wurtzite cadmium telluride, under +4.5% shear between [11-20] and [1-100]
functional: HSE06
lowest optical-branch frequency at the BZ center (negative for an imaginary mode): 29.89 cm⁻¹

tetragonal SnBa3S5 (space group No. 130)
functional: r2SCAN
cell volume per atom: 29.3 Å^3/atom

tetragonal Ni9Ti2Hf (space group No. 123)
functional: r2SCAN
bulk modulus K: 208 GPa

rhombohedral LaNa2KI6 (space group No. 146), (0001) in-plane biaxial strain of +1.5%, no out-of-plane cell relaxation
functional: r2SCAN
ε(0): 6.8

orthorhombic CuPdSc (space group No. 63)
functional: PET-OMat-S (machine-learned potential)
lowest optical-branch frequency at the BZ center (negative for an imaginary mode): 74.79 cm⁻¹

trigonal Zn2TlKP2 (space group No. 164)
functional: r2SCAN
formation energy from the elements: -0.37 eV per atom

rhombohedral magnesium zirconate (MgZrO3) (space group No. 148)
functional: r2SCAN+U, scaled to measurement
Mn²⁺ luminescence energy from r2SCAN+U: 1.86 eV

SrSnO3 (space group Imma)
functional: r2SCAN
shear modulus: 73.0 GPa
Young's modulus E: 190 GPa
Poisson's ratio: 0.30
calculated density: 6.37 g/cm^3
bulk modulus of elasticity: 162 GPa
AU: 0.42
experimental value: SrSnO3 (orthorhombic, Pnma): density = 6.56 g/cm³ (powder, X-ray density)

tetragonal SnIn2CdBr6 (space group No. 99), 119Sn Mössbauer effect
functional: r2SCAN+rVV10
isomer shift at Sn nuclei (CaSnO3 or SnO2 standard): 4.09 mm/s
Sn Mössbauer ΔEQ: 0.52 mm/s
Vzz(Sn): -6.30 ×10²¹ V/m²
asymmetry parameter η of the Sn EFG tensor: 0.00

monoclinic Nb2TiZnO8 (space group No. 3)
functional: r2SCAN+rVV10
formation energy from the elements: -2.85 eV per atom

B33 NiZr(001) surface, NiZr termination above NiZr
functional: r2SCAN
vacuum work function: 3.87 eV

Sr3ZnNb2O9 (space group P-3m1), (11-21) surface, ending in O (out of NbO2) over NbO (out of NbO2) and SrO, from the bulk band edges
functional: HSE06
E_vac − E_VBM: 7.10 eV